First-principles data

compound; space group; theory; remark; result
Zn3Sn3As2P4; I-42d, No. 122; r²SCAN+rVV10; -; net moment per formula unit 0.00 μB
CsCr5Se8; C2/m, No. 12; PBE; -; magnetic moment 0.00 μB per formula unit
Sr2AuHg; Fm-3m, No. 225; r²SCAN+rVV10; -; total spin moment per formula unit 0.00 μB
Sr2CaBr6; Pnnm; r2SCAN; -; total magnetic moment 0.00 μB per formula unit
V2Mo4O17; P-1, No. 2; r2SCAN; -; total spin moment 0.00 μB per formula unit
ErInCu4; F-43m; HSE06; "doubtful: the run may have ended in a false, metastable or unconverged electronic or spin state; another spin order may be lower"; magnetic moment 0.87 μB per formula unit
Ir2Si3; P63/mmc, No. 194; r2SCAN; -; magnetic moment 0.00 μB/formula unit
MnSeTe; P3m1, No. 156; r2SCAN; -; total magnetic moment per formula unit 3.07 μB
MnCuIn2; P4/mmm; PBEsol; another spin order may be lower; net magnetic moment 2.90 μB/formula unit
BaAg2VSe3S; P1, No. 1; HSE06; -; net moment 1.00 μB/formula unit
Rb3AuBrF3; P3m1, No. 156; r2SCAN; -; total spin moment 0.00 μB/formula unit
CrAu2; Pnma, No. 62; HSE06; -; magnetic moment per formula unit 0.00 μB
HgZr2O5; Cmcm; HSE06; -; total spin moment per formula unit 0.00 μB
Li3As; P63/mmc, No. 194; SCAN; -; total magnetization per formula unit 0.00 μB
Mg2Cd2Te3Se; P-4m2, No. 115; r²SCAN+rVV10; -; total spin moment 0.00 μB per formula unit
Ca3HfO5; P63/mmc; r2SCAN; -; net moment 0.00 μB/formula unit
SrCuScS3; Cmcm; r2SCAN; -; total spin moment 0.00 μB per formula unit
Fe6PtPd; Fm-3m, No. 225; WC; another spin order may be lower; net magnetic moment 16.37 μB/formula unit
Ni3AgCu4; P2/m, No. 10; PBEsol; -; total spin moment 0.20 μB/formula unit
KBa2Cu3As3; P-62m, No. 189; PBE; -; magnetic moment 0.00 μB/formula unit
Zr5O2N4I4; Pmm2; r²SCAN+rVV10; -; magnetic moment per formula unit 0.00 μB
Nb2CS MAX phase; -; r2SCAN; -; magnetic moment per formula unit 0.00 μB
Ba4CrCuF12; C2/m, No. 12; PBEsol; another spin order may be lower; total magnetic moment per formula unit 3.00 μB
La3Mg2In3; Immm; r2SCAN; -; net magnetic moment 0.00 μB/formula unit
TiCrNi2C2; P-62m, No. 189; PBE; another spin order may be lower; magnetic moment 0.95 μB per formula unit
Li2PdIn; F-43m, No. 216; r2SCAN; -; total magnetic moment 0.00 μB per formula unit
VReMoO8; P3m1, No. 156; r2SCAN; another spin order may be lower; net magnetic moment 2.00 μB/formula unit
GaSiO3; I41/a, No. 88; r²SCAN0; -; net magnetic moment 0.00 μB/formula unit
Sc6MnNi; Pnma; r2SCAN; -; magnetic moment per formula unit 0.00 μB
TmMg2SbN4; P2/c; r²SCAN+rVV10; 4f moments left out; total magnetic moment 0.00 μB per formula unit
NaMnS2; Pmn21, No. 31; r2SCAN; -; magnetic moment per formula unit 0.00 μB
Lu2Os; I4/mmm, No. 139; r2SCAN; -; total magnetic moment 0.00 μB/formula unit